DFT results

Formula & Symmetry & System & experimental value & Method & Remark & Result \\
\hline
ErSF(001) surface & P4/nmm & S-terminated, with Er beneath, from the bulk band edges & - & HSE06 & 4f levels left out & surface ionization energy 7.26 eV \\
zinc-blende magnesium selenide & - & +1.2% (111) biaxial strain & unstrained MgSe (zincblende, F-43m): band gap = 4.0 eV & HSE06 & - & calculated minimum vertical band gap 3.488 eV \\
gadolinium bismuth rhodium oxide Gd3BiRh4O14 & R-3m & - & - & r2SCAN & - & magnetic moment 1.06 μB per atom \\
RbLiSm2S4 & Cmcm & - & - & r2SCAN+rVV10 & 4f levels left out & calculated E_gap 2.10 eV \\
Sc-Ni-Al compound Sc3NiAl5 & P-62m & in the unit cell of La3NiAl5 & - & r2SCAN & - & near-Fermi-level density of states (DOS, window half-width ≈ 0.2 eV) 0.412 states/eV per atom \\
calcium tin selenide Ca5SnSe6 & C2/m & at a temperature of 300 K & - & r2SCAN+rVV10 & - & a-axis phonon thermal conductivity κph 4.6 W/mK; LTC along the b-axis 4.4 W/mK; lattice thermal conductivity along the c axis 4.6 W/mK \\
ordered GaTe0.75Se0.25 & P3m1 & external pressure of 6 GPa & - & LDA & - & average volume per atom 24.2 Å^3/atom \\
barium iridium germanide BaIrGe3 & I4mm & - & - & r2SCAN & - & ρ × λ (worst axis) 25.1 ×10⁻¹⁶ Ω m² \\